Calculated properties

Within r²SCAN+rVV10 with HSE06 band edges, antisite Se on the Cd sublattice in Cd4Se3S [No. 31] (site 2a at 0 0.83 0.48, in the growth that favours it most) (remark: further charges may be stable) is found to have a formation energy in the +2 charge state with the Fermi level at the valence band maximum of 0.78 eV, a formation energy in the +1 charge state with the Fermi level at the valence band maximum of 0.97 eV, a formation energy in the 0 charge state with the Fermi level at the valence band maximum of 1.51 eV, a formation energy in the -1 charge state with the Fermi level at the valence band maximum of 3.16 eV and a formation energy in the -2 charge state with the Fermi level at the valence band maximum of 4.69 eV.